DFT results

Formula; Space group; Case; Method; Highest phonon energy [meV]
C14 Laves phase CsNa2; P63/mmc; -; DFT-r2SCAN; 13
tetragonal Ag9ZnIn2; P4/mmm; -; DFT-r2SCAN; 22
CsCl-type LaMg; -; -; DFT-r2SCAN; 25
tetragonal CaPt3P; P4/nmm; -; DFT-r2SCAN; 58
cubic LaIrSi; P213; -; DFT-r2SCAN; 51
rock-salt ScSe; Fm-3m; -; DFT-r2SCAN; 30
orthorhombic CaAuSn; Imm2; -; PBEsol + spin-orbit coupling; 26
orthorhombic Sc3GeS2; Immm; -; DFT-r2SCAN; 37
L12-ordered CuAu3; -; -; PBEsol + spin-orbit coupling; 24
hexagonal HoAuIn; P-62m; -; DFT-r2SCAN; 21
SrPd2As2; I4/mmm; -; DFT-r2SCAN; 27
tetragonal SrMgIr2Si; P4/nmm; -; PBEsol + spin-orbit coupling; 55
orthorhombic La5P4S; Immm; -; DFT-r2SCAN; 35
orthorhombic Ba2PdPtIn4; Amm2; -; PBEsol + spin-orbit coupling; 20
chalcopyrite CuBSe2; I-42d; holes; PBEsol on HSE06 bands + spin-orbit coupling; 76